{"formula": "Ba4SeS3", "sg": "Cmmm", "case": "at 600 K", "xc": "r2SCAN+rVV10", "ω at 50% κph accumulation [cm⁻¹]": 37, "ω at 90% κph accumulation [cm⁻¹]": 84}
{"formula": "P1 Rh1 Sb1", "sg": "P21/c, No. 14", "case": "absolute temperature 600 K", "xc": "r2SCAN", "ω at 50% κph accumulation [cm⁻¹]": 66, "ω at 90% κph accumulation [cm⁻¹]": 125}
{"formula": "Cl1 Fe1 O3 Sr2", "sg": "P4/nmm, No. 129", "case": "absolute temperature 300 K", "xc": "r2SCAN+U", "ω at 50% κph accumulation [cm⁻¹]": 72, "ω at 90% κph accumulation [cm⁻¹]": 310}
{"formula": "Ca5 P6 Sn2", "sg": "Pbam, No. 55", "case": "absolute temperature 300 K", "xc": "r2SCAN", "ω at 50% κph accumulation [cm⁻¹]": 52, "ω at 90% κph accumulation [cm⁻¹]": 144}
{"formula": "LaAu2(SO4)4", "sg": "C2/m", "case": "at 600 K", "xc": "r2SCAN", "ω at 50% κph accumulation [cm⁻¹]": 42, "ω at 90% κph accumulation [cm⁻¹]": 401}
{"formula": "B2 O4 V1", "sg": "C2/c, No. 15", "case": "absolute temperature 300 K", "xc": "r2SCAN+U", "ω at 50% κph accumulation [cm⁻¹]": 137, "ω at 90% κph accumulation [cm⁻¹]": 332}
{"formula": "Mg1 Ni1 O4 Si1", "sg": "Pnma, No. 62", "case": "absolute temperature 600 K", "xc": "r2SCAN+U", "ω at 50% κph accumulation [cm⁻¹]": 92, "ω at 90% κph accumulation [cm⁻¹]": 245}
{"formula": "Al2 Cu2 S3 Se1", "sg": "C2, No. 5", "case": "absolute temperature 300 K", "xc": "r2SCAN", "ω at 50% κph accumulation [cm⁻¹]": 35, "ω at 90% κph accumulation [cm⁻¹]": 64}
{"formula": "Cr2 O5", "sg": "Pmmn, No. 59", "case": "absolute temperature 300 K", "xc": "r2SCAN+U+rVV10", "ω at 50% κph accumulation [cm⁻¹]": 78, "ω at 90% κph accumulation [cm⁻¹]": 354}
{"formula": "Cr1 In1 La3 S7", "sg": "P1, No. 1", "case": "absolute temperature 300 K", "xc": "r2SCAN", "ω at 50% κph accumulation [cm⁻¹]": 29, "ω at 90% κph accumulation [cm⁻¹]": 77}
{"formula": "Bi5 Co5 Nb4", "sg": "I-4, No. 82", "case": "absolute temperature 300 K", "xc": "r2SCAN", "ω at 50% κph accumulation [cm⁻¹]": 44, "ω at 90% κph accumulation [cm⁻¹]": 98}
{"formula": "Ge1 Zr3", "sg": "P42/n, No. 86", "case": "absolute temperature 300 K", "xc": "r2SCAN", "ω at 50% κph accumulation [cm⁻¹]": 52, "ω at 90% κph accumulation [cm⁻¹]": 133}